{"compound": "PbSn4Se5", "space_group": "R-3m", "method": "BLYP", "volume of the unit cell (hexagonal axes) [Å³]": 914.9, "number of formula units Z": 3, "volume per atom [Å³]": 30.50}